DFT results

CaCu₃Ga₂Ta₂O₁₂ in Pn-3, cubic by r²SCAN+U → asymmetry parameter of the electric field gradient at Ga 0.00, absolute value of the nuclear quadrupole coupling constant of gallium 2.02 MHz, highest ν_NQR(Ga) 1.01 MHz, principal EFG component Vzz at the Ta site -4.39 ×10²¹ V/m², asymmetry parameter of the electric field gradient at Ta 0.00, absolute value of the nuclear quadrupole coupling constant of tantalum 337 MHz
BaSr3 in R-3m by r2SCAN → asymmetry parameter of the electric field gradient at Ba 0.00, asymmetry parameter of the electric field gradient at Sr 0.92
La₂TaPt₄Ge₃ in P-4m2, tetragonal by r2SCAN → asymmetry parameter of the electric field gradient at La 0.99, absolute value of the nuclear quadrupole coupling constant of lanthanum 18.6 MHz, highest ν_NQR(La) 3.56 MHz
double perovskite Ba2MnWO6 in Fm-3m by r²SCAN+U → asymmetry parameter of the electric field gradient at W 0.00, principal EFG component Vzz at the O site 2.14 ×10²¹ V/m², asymmetry parameter of the electric field gradient at O 0.00, absolute value of the nuclear quadrupole coupling constant of oxygen 1.33 MHz, highest ν_NQR(O) 0.398 MHz